{"formula": "PtS", "sg": "P4_2/m", "case": "(001) biaxial strain, ε = +0.75%", "xc": "GFN1-xTB (tight binding)", "minimum optical phonon frequency ω_min at the Γ point (imaginary modes negative) [cm-1]": 63.41}
{"formula": "MgZrIrMn", "sg": "F-43m", "xc": "HISS", "minimum optical phonon frequency ω_min at the Γ point (imaginary modes negative) [cm-1]": 123.5}
{"formula": "L12 PdCu3", "sg": "Pm-3m", "case": "at 3 GPa", "xc": "r2SCAN", "minimum optical phonon frequency ω_min at the Γ point (imaginary modes negative) [cm-1]": 152.8}
{"formula": "VFe4AlSi2", "sg": "R-3m", "case": "-2.25% biaxial strain in the (10-10) plane", "xc": "PBEsol", "minimum optical phonon frequency ω_min at the Γ point (imaginary modes negative) [cm-1]": 197.8}